[r2SCAN+U] orthorhombic Ag2F4Ni [Pbam]: entropy of lattice vibrations at 50 K = 28.7 J/(mol K), entropy of lattice vibrations at 100 K = 76.3 J/(mol K), entropy of lattice vibrations at 200 K = 158.2 J/(mol K), entropy of lattice vibrations at 298 K = 217.7 J/(mol K), entropy of lattice vibrations at 600 K = 332.5 J/(mol K), entropy of lattice vibrations at 1000 K = 420.0 J/(mol K)
[DFT (r2SCAN)] monoclinic B6F2Li2O9 [Cc]: entropy of lattice vibrations at 50 K = 23 J/(mol K), entropy of lattice vibrations at 100 K = 68 J/(mol K), entropy of lattice vibrations at 200 K = 163 J/(mol K), entropy of lattice vibrations at 298 K = 253 J/(mol K), entropy of lattice vibrations at 600 K = 475 J/(mol K), entropy of lattice vibrations at 1000 K = 684 J/(mol K)
[DFT (r2SCAN)] orthorhombic F2INaO2 [Cmcm]: entropy of lattice vibrations at 50 K = 21.0 J/(mol K), entropy of lattice vibrations at 100 K = 56.4 J/(mol K), entropy of lattice vibrations at 200 K = 118.2 J/(mol K), entropy of lattice vibrations at 298 K = 164.4 J/(mol K), entropy of lattice vibrations at 600 K = 257.4 J/(mol K), entropy of lattice vibrations at 1000 K = 331.2 J/(mol K)
[r2SCAN+U+rVV10] triclinic CoF12O4S2Sb2 [P-1]: entropy of lattice vibrations at 50 K = 80 J/(mol K), entropy of lattice vibrations at 100 K = 200 J/(mol K), entropy of lattice vibrations at 200 K = 403 J/(mol K), entropy of lattice vibrations at 298 K = 554 J/(mol K), entropy of lattice vibrations at 600 K = 869 J/(mol K), entropy of lattice vibrations at 1000 K = 1124 J/(mol K)
[DFT (r2SCAN)] orthorhombic O4SeZn [Cmcm]: entropy of lattice vibrations at 50 K = 9.0 J/(mol K), entropy of lattice vibrations at 100 K = 32.4 J/(mol K), entropy of lattice vibrations at 200 K = 81.0 J/(mol K), entropy of lattice vibrations at 298 K = 120.6 J/(mol K), entropy of lattice vibrations at 600 K = 207.6 J/(mol K), entropy of lattice vibrations at 1000 K = 279.6 J/(mol K)
[DFT (r2SCAN)] cubic CCl3Gd3 [I4132]: entropy of lattice vibrations at 50 K = 24.5 J/(mol K), entropy of lattice vibrations at 100 K = 78.4 J/(mol K), entropy of lattice vibrations at 200 K = 168.7 J/(mol K), entropy of lattice vibrations at 298 K = 231.0 J/(mol K), entropy of lattice vibrations at 600 K = 348.6 J/(mol K), entropy of lattice vibrations at 1000 K = 436.8 J/(mol K)
[r2SCAN+rVV10] orthorhombic BaCu2Te2 [Pnma]: entropy of lattice vibrations at 50 K = 40.0 J/(mol K), entropy of lattice vibrations at 100 K = 99.0 J/(mol K), entropy of lattice vibrations at 200 K = 177.0 J/(mol K), entropy of lattice vibrations at 298 K = 225.0 J/(mol K), entropy of lattice vibrations at 600 K = 311.0 J/(mol K), entropy of lattice vibrations at 1000 K = 374.5 J/(mol K)
[r2SCAN+U] tetragonal K2NiO2 [I4/mmm]: entropy of lattice vibrations at 50 K = 16.0 J/(mol K), entropy of lattice vibrations at 100 K = 54.0 J/(mol K), entropy of lattice vibrations at 200 K = 115.0 J/(mol K), entropy of lattice vibrations at 298 K = 156.5 J/(mol K), entropy of lattice vibrations at 600 K = 236.5 J/(mol K), entropy of lattice vibrations at 1000 K = 298.5 J/(mol K)
[DFT (r2SCAN)] SrZr(BO3)2 [R-3]: entropy of lattice vibrations at 50 K = 13 J/(mol K), entropy of lattice vibrations at 100 K = 47 J/(mol K), entropy of lattice vibrations at 200 K = 116 J/(mol K), entropy of lattice vibrations at 298 K = 174 J/(mol K), entropy of lattice vibrations at 600 K = 306 J/(mol K), entropy of lattice vibrations at 1000 K = 421 J/(mol K)
[r2SCAN+rVV10] α-MnTe: entropy of lattice vibrations at 50 K = 12.6 J/(mol K), entropy of lattice vibrations at 100 K = 35.2 J/(mol K), entropy of lattice vibrations at 200 K = 65.8 J/(mol K), entropy of lattice vibrations at 298 K = 84.8 J/(mol K), entropy of lattice vibrations at 600 K = 119.2 J/(mol K), entropy of lattice vibrations at 1000 K = 144.6 J/(mol K); vs measured: standard entropy = 22.4 cal/(mol K) (298 K)
[DFT (r2SCAN)] moskvinite KNa2O15Si6Y: entropy of lattice vibrations at 50 K = 32 J/(mol K), entropy of lattice vibrations at 100 K = 112 J/(mol K), entropy of lattice vibrations at 200 K = 280 J/(mol K), entropy of lattice vibrations at 298 K = 428 J/(mol K), entropy of lattice vibrations at 600 K = 765 J/(mol K), entropy of lattice vibrations at 1000 K = 1055 J/(mol K)
[DFT (r2SCAN)] rhombohedral CrKSe2 [R-3m]: entropy of lattice vibrations at 50 K = 12.8 J/(mol K), entropy of lattice vibrations at 100 K = 46.0 J/(mol K), entropy of lattice vibrations at 200 K = 100.8 J/(mol K), entropy of lattice vibrations at 298 K = 137.6 J/(mol K), entropy of lattice vibrations at 600 K = 205.6 J/(mol K), entropy of lattice vibrations at 1000 K = 256.0 J/(mol K)